First-principles data

Cu2CdGeTe1.5Se2.5 (I-42m, #121), chemically disordered alloy by DFT-HSE06 => computed bandgap 0.76 eV
SrB2Se4 (Cc, #9) by DFT-r2SCAN => bulk modulus B_0 31 GPa
α-Al(111) on monoclinic As2Se3(010) by r2SCAN+rVV10 with HSE06 band edges (remark: this method failed a lab check: a barrier's change between two metals on one substrate) => Schottky barrier to the conduction band 0.90 eV, Schottky barrier to the valence band 1.07 eV
NaSc2S3 (P63/mmc, #194) by DFT-r2SCAN => theoretical density 3.00 g/cm^3, formation energy with respect to competing phases 16 meV per atom, cohesion energy 5.03 eV per atom, density of states at the Fermi energy 0.28 per eV per atom
PtNi3CuAl3 (P4mm, #99), Ag at the Pt position, on 1 of 4 sublattice sites by OFR2 => D(E) averaged from about 0.4 eV below to about 0.4 eV above E_F 0.419 states/eV per atom
Cmc21 Bi2SiO5(100) on F-43m GaAs(110) by r2SCAN+rVV10 => shortest distance across the interface 1.88 Å
CsLaS2 (P63/mmc, #194) by DFT-PBEsol (remark: without LO-TO splitting) => highest optical phonon frequency at Γ 262 cm^-1
Sc4MgRhGa2 (R-3m, #166) by DFT-r2SCAN => E_f -0.62 eV per atom
La2Ag3Ga (Imm2, #44) by DFT-r2SCAN => average volume of lanthanum atoms by Bader partitioning 24.7 Å³, average volume of silver atoms by Bader partitioning 26.5 Å³, average volume of gallium atoms by Bader partitioning 23.2 Å³
Ag2ScTe3 (C2/m, #12) by r2SCAN+rVV10 => DOS at E_F 0.40 per eV per atom
Rb8H3Cl4F (R-3m) by r2SCAN+rVV10 => E_f -1.59 eV per atom
CaIrIn (Pnma, #62) by DFT-r2SCAN => unscreened intraband plasma energy 4.22 eV, smallest eigenvalue of the unscreened plasma frequency tensor 3.86 eV, first (lowest) plasmon energy 11.35 eV, −Re(ε)/Im(ε) at a wavelength of 633 nm 0.14, solar absorptance at zero transmittance 40 %, luminous transmittance of a 10 nm thick film 22 %
Li2LaAcSi2 (P-3m1, #164) by DFT-HSE06 => computed bandgap 0.00 eV
Ba2YRhO6 (Fm-3m) by DFT-r2SCAN => volume-specific absorption cross-section σ_abs/V of a small sphere in H₂O (400–700 nm) 9.5 μm²/μm³, volume-specific absorption cross-section σ_abs/V of a small sphere in H₂O (700–1350 nm) 2.8 μm²/μm³
YTaN2 (R-3m, #166), (10-10) face, 5.6 Å thin film by N12 (remark: doubtful: it includes the strain energy of another functional's geometry) => γ_surf 2.18 J m-2
A7 antimony by r2SCAN+D4 => magnetization M 0.00 μ_B/atom